r²SCAN run on ZrCo4Au (space group F-43m) finished: density = 10.79 g/cm³, energy above competing phases = 47 meV/atom, cohesive energy = 4.86 eV/atom, states at Fermi level = 1.01 per eV per atom